crystal  symmetry  functional  result
TaCd$_{2}$  Cmmm  DFT-PBEsol  volume of the conventional unit cell 225.5 Å³; number of atoms in the cell 12; volume per atom 18.79 Å³
PdAu$_{3}$  P-6m2  WC  volume of the conventional unit cell 67.02 Å³; number of atoms in the cell 4; volume per atom 16.75 Å³
CTe$_{2}$  Pa-3  r2SCAN+rVV10  volume of the conventional unit cell (Z = 4) 423.2 Å³; volume per atom 35.27 Å³
BaRhPd$_{4}$As$_{3}$  Cmcm  DFT-PBE  volume of the conventional unit cell (Z = 4) 686.9 Å³
WFeGe  F-43m  r2SCAN+rVV10  volume of the conventional unit cell 173.3 Å³; number of atoms in the cell 12
VNiSn  P63/mmc  DFT-r2SCAN  volume of the conventional unit cell (12 atoms) 183.5 Å³
TaMoS$_{4}$  Cm  PBE+D3(BJ)  volume of the conventional unit cell 213.4 Å³; number of atoms in the cell 12; volume per atom 17.78 Å³
Ti$_{4}$InAlO$_{2}$  P-6m2  DFT-PBE  volume of the conventional unit cell (8 atoms) 110.1 Å³
HfMo$_{2}$O$_{5}$  P-1  r2SCAN+rVV10  volume of the conventional unit cell 178.2 Å³; number of atoms in the cell 16
NiScAlS$_{4}$  Pnma  r2SCAN+rVV10  volume of the conventional unit cell (28 atoms) 530.6 Å³
tetragonal rutile VO$_{2}$  -  DFT (LDA)  volume of the conventional unit cell 55.97 Å³; number of formula units Z 2
Mg$_{7}$CrO$_{2}$(O$_{2}$)$_{7}$  P1  DFT-r2SCAN  volume of the conventional unit cell 226.8 Å³; number of formula units Z 1
K$_{2}$NaH$_{2}$Cl  P4/mmm  DFT-r2SCAN  volume of the conventional unit cell (6 atoms) 127.3 Å³
PbB$_{2}$Se$_{4}$  I422  DFT-r2SCAN  volume of the conventional unit cell 313.0 Å³; number of atoms in the cell 14
TaCo$_{6}$Ga  P4/mmm  SevenNet-0 (machine-learned potential)  volume of the conventional unit cell 94.07 Å³; number of atoms in the cell 8
CuInSn  P4$_{2}$/mmc  r2SCAN+D3(BJ)-ATM  volume of the conventional unit cell 126.6 Å³; number of atoms in the cell 6